## HfZr2C in C2221
r2SCAN meta-GGA results
cell volume: 300.8 Å³
number of formula units Z: 4

## K5MnZrNbO5F6 in P4
r2SCAN+U+rVV10 results
cell volume: 576.1 Å³
number of atoms in the cell: 38
volume per atom: 15.16 Å³